DFT results

1. tetragonal Pt3Hf2Ca in P4/mmm, No. 123: MACE-MPA-0 (machine-learned potential) wavenumber of the lowest-lying optical phonon at the Brillouin zone centre (negative if imaginary) 41.92 cm-1
2. monoclinic ZnLu2O4 in C2/m, No. 12, conduction electrons: HSE06 + SOC maximum S²σ/τ at 300 K 2.9 ×10¹⁰ W/(m K² s), maximum S²σ/τ at 600 K 7.8 ×10¹⁰ W/(m K² s), maximum S²σ/τ at 900 K 14 ×10¹⁰ W/(m K² s)